zirconium cadmium oxide (Zr<sub>4</sub>Cd<sub>2</sub>O) [C2/m], (31-1) face; r2SCAN; work function: 3.77 eV
intermetallic LuNi<sub>4</sub>Sn<sub>2</sub> [I4/mcm], (110) face, no spin; r2SCAN; work function: 3.77 eV
intermetallic EuSn<sub>3</sub> [Pm-3m], (100) face, EuSn-terminated, with 2 Sn beneath; r2SCAN; work function: 2.77 eV
cobalt silicide (Co<sub>3</sub>Si) [I4/mmm], (100) face, 7.1 Å film; HSE06 (remark: doubtful); work function: 4.31 eV
intermetallic PtZn<sub>3</sub> [Pmmn], (102) face; r2SCAN; work function: 4.23 eV
intermetallic TaPt<sub>3</sub> [Pmmn], (100) face, TaPt<sub>3</sub>-terminated, with TaPt<sub>3</sub> beneath; r2SCAN; work function: 5.08 eV
intermetallic Ba<sub>5</sub>In<sub>2</sub>Bi [I4/mcm], (001) face, terminated by 2 Ba, with BaIn<sub>2</sub> beneath; r2SCAN; work function: 2.17 eV
nickel silicide (Ni<sub>3</sub>Si<sub>2</sub>) [P2<sub>1</sub>/m], (21-1) face, no spin; r2SCAN; work function: 4.93 eV
LaYPd2In4 [Amm2], (010) surface, 11.4 Å film; HSE06; work function: 3.85 eV
intermetallic La<sub>6</sub>PtZn<sub>5</sub> [Cmmm], (100) face, 7.8 Å film; r2SCAN; work function: 3.09 eV
intermetallic MnFeAl [P4/nmm], (100) face, 4.2 Å film; PBEsol; work function: 3.92 eV
TmCuGe [P63/mmc], (10-12) surface, ending in CuGe over 2 Tm; r2SCAN; work function: 3.48 eV
RhAg3Zn4 [P4/mmm], (110) surface, 10.8 Å film; HISS; work function: 4.54 eV
L10 FePt [P4/mmm], (001) face, Pt-terminated, with Fe beneath; r2SCAN; work function: 5.11 eV
monoclinic 6H-perovskite Ba<sub>3</sub>CaIr<sub>2</sub>O<sub>9</sub>, (010) face, terminated by a half-occupied layer of Ba<sub>2</sub>Ca<sub>2</sub>, with O beneath; r2SCAN; work function: 2.40 eV
ordered Ta<sub>0.625</sub>Nb<sub>0.375</sub> [P4/mmm], (102) face; r2SCAN; work function: 4.02 eV
intermetallic WFeIr<sub>2</sub> [Cmcm], (110) face; r2SCAN; work function: 4.90 eV
yttrium protactinium carbide (YPaC<sub>2</sub>) [R-3m], (10-14) face; r2SCAN; work function: 3.05 eV
cobalt boride (Co<sub>2</sub>B) [I4/mcm], (312) face; r2SCAN; work function: 4.76 eV
europium mercury oxide (Eu<sub>3</sub>HgO) [Pm-3m], (110) face; r2SCAN; work function: 2.53 eV
CaPd2P2 [I4/mmm], (112) surface; r²SCAN+rVV10; work function: 4.07 eV
B2 RhIn, (110) face, RhIn-terminated, with RhIn beneath; r2SCAN; work function: 4.68 eV
calcium scandium sulfide (Ca<sub>2</sub>ScS<sub>3</sub>) [P-3m1], (10-12) face; r2SCAN; work function: 2.27 eV
intermetallic CoNiCu<sub>3</sub>Al<sub>5</sub> [P4mm], (110) face, 4.1 Å film; HSEsol (remark: doubtful); work function: 4.78 eV